Simulation summary

Formula  Symmetry  Case  Method  Remark  Result
Sr2PtPd3  R-3m  +1.6% biaxial strain in the (10-10) plane, other dimensions held  GGA-PBEsol  -  density of states within about 0.2 eV of the Fermi level 0.563 states/eV per atom; energy relative to the unstrained cell 7.314 meV/atom; mean in-plane stress, positive in tension 3.572 GPa
Cs2WBr4I2  I4/mmm, no. 139  -  WC  doubtful: a missing or small moment may come from starting with too little spin, or none  density of states within about 0.2 eV of the Fermi level 1.304 states/eV per atom
Ge2In2S5  P-3m1, no. 164  -  HSE  -  density of states within about 0.2 eV of the Fermi level 0.156 states/eV per atom
Ga2As2Se3Te3  P2/m, no. 10  -  r2SCAN+D3(BJ)  -  density of states within about 0.2 eV of the Fermi level 0.270 states/eV per atom; shear modulus (Hill average) 21.25 GPa; Young's modulus (Hill average) 53.36 GPa; Poisson's ratio (Hill average) 0.256; longitudinal speed of sound in a polycrystal 3.265 km/s; transverse speed of sound in a polycrystal 1.871 km/s